Calculated properties

When Ba₂RhPdSn₄ (Amm2) (+1.5% equibiaxial strain in (100)) is calculated with DFT-r2SCAN, the V/N is 27.7 Å3/atom.
When GeSc₂Te₄ (I-4) is calculated with vdW-DF-cx, the V/N is 36.0 Å3/atom.
We ran DFT-PBEsol on VCrFe₅ (I4mm) and found that its V/N is 11.1 Å3/atom.
When La₃Sc₂Si₃O₉N₃ (R-3c) is calculated with DFT-HSE06, the V/N is 12.6 Å3/atom.
When In₃Ga₃AlP₇ (R3m) is calculated with r²SCAN+D3(BJ)-ATM, the V/N is 22.4 Å3/atom.
We ran HSE06+D3 on MgSb₂I₂ (R3m) and found that its V/N is 32.6 Å3/atom.
When Mg8SeTe7 (Pmm2) (+1.5% uniaxial strain along [010]) is calculated with DFT-PBEsol, the V/N is 32.5 Å3/atom.
When CuNiF₄ (Pc) is calculated with r²SCAN+U, the V/N is 11.1 Å3/atom.